According to HSE, AlNiMnW (F$\bar{4}$3m) (+4.5% shear strain between [001] and [110]) has a wavenumber of the lowest-lying optical phonon at the Brillouin zone centre (negative if imaginary) of 157.3 cm⁻¹.

At the HSE level, Au3In (Pmmn) (at 9 GPa) shows a wavenumber of the lowest-lying optical phonon at the Brillouin zone centre (negative if imaginary) of 51.02 cm⁻¹.

According to GGA-PBEsol, ordered Sr$_{2.5}$Ca$_{0.5}$Ag$_2$Zn (C2/m) has a wavenumber of the lowest-lying optical phonon at the Brillouin zone centre (negative if imaginary) of 31.84 cm⁻¹.

According to MACE-MPA-0 (machine-learned potential), Mg$_5$SrP$_4$ (P$\bar{3}$m1) has a wavenumber of the lowest-lying optical phonon at the Brillouin zone centre (negative if imaginary) of 74.57 cm⁻¹.

According to MEAM (force field), Fe$_3$Mn (Pm$\bar{3}$m) has a wavenumber of the lowest-lying optical phonon at the Brillouin zone centre (negative if imaginary) of 129.1 cm⁻¹.

According to r2SCAN+rVV10, Nb$_3$Se$_2$ (I4/mmm) has a wavenumber of the lowest-lying optical phonon at the Brillouin zone centre (negative if imaginary) of 59.19 cm⁻¹.

At the r²SCAN level, Ga4In2As5Sb (P3m1) shows a wavenumber of the lowest-lying optical phonon at the Brillouin zone centre (negative if imaginary) of 26.55 cm⁻¹.

According to GGA-PBEsol, cubic double perovskite strontium aluminum niobate (+1.5% uniaxial strain along [111]) has a wavenumber of the lowest-lying optical phonon at the Brillouin zone centre (negative if imaginary) of -51.74 cm⁻¹, an average high-frequency dielectric constant of 4.641, a mean long-wavelength refractive index of 2.154 and a linear birefringence (e-ray index minus o-ray index) of 0.010.

According to r²SCAN, ordered LiIn$_{0.5}$Al$_{0.5}$SeS (C2) has a wavenumber of the lowest-lying optical phonon at the Brillouin zone centre (negative if imaginary) of 82.37 cm⁻¹.

At the GGA-PBEsol level, HfSeH$_2$ (R3m) (-2.25% biaxial strain in the (0001) plane, other dimensions held) shows a wavenumber of the lowest-lying optical phonon at the Brillouin zone centre (negative if imaginary) of 177.9 cm⁻¹.

At the GGA-PBEsol level, MgCaRb$_2$As$_2$ (P$\bar{4}$m2) (on the lattice of Rb2CaMgSb2) shows a wavenumber of the lowest-lying optical phonon at the Brillouin zone centre (negative if imaginary) of 45.96 cm⁻¹.

According to r2SCAN+D3(BJ), zinc metavanadate (Amm2) (at 2 GPa) has a wavenumber of the lowest-lying optical phonon at the Brillouin zone centre (negative if imaginary) of -33.45 cm⁻¹, an average high-frequency dielectric constant of 3.874 and a mean long-wavelength refractive index of 1.968.